crystal  symmetry  functional  result
beta-MoSi2  -  PET-OMat-S (machine-learned potential)  cell volume V (Z = 3) 121.8 Å³
RbKAg2Se2  P-3m1  PBEsol  cell volume V 166.4 Å³; number of formula units Z 1; volume per atom 27.73 Å³
HfZrTi2N4  Pmmm  PBE  cell volume V 87.17 Å³; number of formula units Z 1
rutile MnF2  -  PBE  cell volume V (6 atoms) 81.63 Å³
Rb2PdH2  I4/mmm  r2SCAN  cell volume V 236.9 Å³; number of formula units Z 2; volume per atom 23.69 Å³
Dy2Se3  Fddd  r2SCAN  cell volume V 2310 Å³; number of formula units Z 16
Mg2TiCu  I4/mmm  BLYP  cell volume V 292.2 Å³; number of atoms in the cell 16
TaW3N4  Amm2  BLYP  cell volume V 174.6 Å³; number of atoms in the cell 16